First-principles data

| crystal | functional | remark | refractive index at 1550 nm |
|---|---|---|---|
| amorphous Ge0.27Sb0.34Se0.39 | r2SCAN with HSE06's shift | a learned potential made the glass | 4.359 |
| amorphous Sn0.09Ge0.21Te0.05Se0.65 | r2SCAN with HSE06's shift | a learned potential made the glass | 2.727 |
| amorphous Ge0.2Se0.48S0.32 | r2SCAN with HSE06's shift | a learned potential made the glass | 2.394 |